Calculated properties

Task: estimate the r2SCAN result for the pyrochlore scandium disilicate(110) surface (outermost layer a half layer of ScSi, subsurface 2 O).
Answer: filled surface states above valence top 0.46 eV and tensile surface stress averaged over directions 3.3 N/m

Q: What does r2SCAN give for the Ag7PS6(110) surface [No. 198] (outermost layer AgS2, subsurface 2 Ag)?
A: The filled surface states above valence top is 0.19 eV and the tensile surface stress averaged over directions is -0.1 N/m.

Q: What does r2SCAN+rVV10 give for the AlBiBa2S5(130) surface [No. 36] (outermost layer S, subsurface 2 S and S)?
A: The filled surface states above valence top is 0.44 eV and the tensile surface stress averaged over directions is 0.0 N/m.

Q: What does r2SCAN give for the (110) surface plane of sodium yttrium oxide (NaYO2) [No. 15] (outermost layer Na, subsurface O)?
A: The filled surface states above valence top is 0.21 eV, the empty surface states below conduction bottom is 1.60 eV and the tensile surface stress averaged over directions is -0.8 N/m.

Q: What does r2SCAN give for the Ta3LiO8(10-1) surface [No. 14] (outermost layer O, subsurface 2 O and O)?
A: The filled surface states above valence top is 0.67 eV and the tensile surface stress averaged over directions is -1.0 N/m.

Q: What does r2SCAN give for the ReBa2LiN4(100) surface [No. 11] (outermost layer 2 N, subsurface Ba)?
A: The filled surface states above valence top is 0.48 eV and the tensile surface stress averaged over directions is 0.8 N/m.

Q: What does r2SCAN give for the (01-11) surface plane of potassium hexafluoroiridate(IV) (K2IrF6) [No. 164] (outermost layer 2 F, subsurface F)?
A: The filled surface states above valence top is 0.19 eV and the tensile surface stress averaged over directions is 0.5 N/m.

Q: What does r2SCAN give for the (010) surface of Ba2ZnO3 [C2/c] (ending in half a plane of Zn4O2 over Ba2O3)?
A: The filled surface states above valence top is 0.12 eV, the empty surface states below conduction bottom is 0.76 eV and the tensile surface stress averaged over directions is 1.0 N/m.

Q: What does r2SCAN give for the andalusite-type Al2GeO5(121) surface (outermost layer Al (out of AlO), subsurface 2 O (out of Al2Ge2O7), Al, O, Al2Ge2O5 (out of Al2Ge2O7), O (out of AlO) and O)?
A: The filled surface states above valence top is 0.90 eV, the empty surface states below conduction bottom is 0.13 eV and the tensile surface stress averaged over directions is -0.1 N/m.

Task: estimate the r2SCAN result for the anosovite-type tantalum(V) nitride(110) surface (outermost layer 2 N, subsurface N).
Answer: filled surface states above valence top 0.14 eV and tensile surface stress averaged over directions 2.4 N/m

Q: What does r2SCAN give for the InZn2PN4(010) surface [No. 31] (outermost layer Zn2N2, subsurface N)?
A: The filled surface states above valence top is 0.29 eV and the tensile surface stress averaged over directions is -0.5 N/m.

Q: What does r2SCAN+U give for the FeNa2KO3(001) surface [No. 62] (outermost layer 2 Na, subsurface O)?
A: The filled surface states above valence top is 0.29 eV, the empty surface states below conduction bottom is 0.74 eV and the tensile surface stress averaged over directions is -0.6 N/m.

Q: What does r2SCAN give for the (010) surface plane of rubidium arsenate (Rb3AsO4) [No. 62] (outermost layer Rb, subsurface O)?
A: The filled surface states above valence top is 0.18 eV and the tensile surface stress averaged over directions is 0.4 N/m.

Task: estimate the r2SCAN+rVV10 result for the (11-2) surface of C3H5LiO4 [P21/c] (ending in H (out of Li2H5CO) over Li2H4CO (out of Li2H5CO) and HO3).
Answer: filled surface states above valence top 0.65 eV, empty surface states below conduction bottom 0.23 eV and tensile surface stress averaged over directions 0.0 N/m

Q: What does r2SCAN+rVV10 give for the (101) surface of Rb2WS4 [Pnma] (ending in 2 S over Rb)?
A: The filled surface states above valence top is 0.42 eV and the tensile surface stress averaged over directions is 0.0 N/m.

Task: estimate the r2SCAN+rVV10 result for the Sr3Se2S(10-10) surface [No. 164] (outermost layer Se (out of SrSe), subsurface Sr (out of SrSe) and SrS).
Answer: filled surface states above valence top 1.46 eV and tensile surface stress averaged over directions -0.4 N/m

Task: estimate the r2SCAN+rVV10 result for the (101) surface plane of stibnite (antimony trisulfide) (outermost layer S, subsurface S).
Answer: filled surface states above valence top 0.13 eV and tensile surface stress averaged over directions 0.2 N/m

Task: estimate the r2SCAN result for the Y3RbF10(100) surface [No. 225] (outermost layer Y, subsurface a half layer of Rb and 4 F).
Answer: filled surface states above valence top 0.13 eV and tensile surface stress averaged over directions 0.4 N/m

Task: estimate the r2SCAN result for the V2Sr3H2O5(103) surface [No. 71] (outermost layer a half layer of O, subsurface Sr).
Answer: filled surface states above valence top 0.24 eV and tensile surface stress averaged over directions 0.9 N/m

Task: estimate the r2SCAN result for the Al2MgCaBa2F14(310) surface [No. 15] (outermost layer 3 F, subsurface 2 F).
Answer: filled surface states above valence top 1.19 eV, empty surface states below conduction bottom 0.39 eV and tensile surface stress averaged over directions 1.1 N/m

Task: estimate the r2SCAN+U result for the double perovskite MnCoNd2O6(010) surface (outermost layer O, subsurface O and Nd) (remark: 4f levels left out).
Answer: filled surface states above valence top 0.25 eV, empty surface states below conduction bottom 0.53 eV and tensile surface stress averaged over directions 0.8 N/m

Q: What does r2SCAN give for the (20-1) surface of Nd3Si2S8Br [C2/c] (ending in S over S, S and S) (remark: 4f levels left out)?
A: The filled surface states above valence top is 0.12 eV and the tensile surface stress averaged over directions is 0.9 N/m.

Q: What does r2SCAN give for the (100) surface plane of neodymium orthoborate (NdBO3) [No. 62] (outermost layer BO3, subsurface Nd) (remark: 4f levels left out)?
A: The filled surface states above valence top is 0.40 eV, the empty surface states below conduction bottom is 0.40 eV and the tensile surface stress averaged over directions is 0.9 N/m.

Task: estimate the r2SCAN result for the Ba3Sb2O6(01-1) surface [No. 2] (outermost layer Ba, subsurface O).
Answer: filled surface states above valence top 0.38 eV and tensile surface stress averaged over directions -0.1 N/m